First-principles data

compound  space group  functional  surface energy σ [J/m2]
monoclinic Ni<sub>2</sub>V<sub>4</sub>O<sub>9</sub>(10-2) surface  Cc  r²SCAN  1.21